Bi3TiTaO9 [P21]; r2SCAN shifted to the HSE06 gap + spin-orbit coupling; refractive index at long wavelengths: 2.37; electronic permittivity: 5.61; refractive index at 589 nm: 2.45; birefringence at long wavelengths: 0.056; birefringence at 589 nm: 0.065; Abbe number: 22
HfTiPd2Cu2In2 [P-4m2]; r²SCAN; states at the Fermi level per eV per atom of its element (Hf 5d): 0.79; states at the Fermi level per eV per atom of its element (Ti 3d): 1.22; states at the Fermi level per eV per atom of its element (Pd 4d): 0.16; states at the Fermi level per eV per atom of its element (Cu 3d): 0.14; states at the Fermi level per eV per atom of its element (In 5s): 0.014; states at the Fermi level per eV per atom of its element (In 5p): 0.23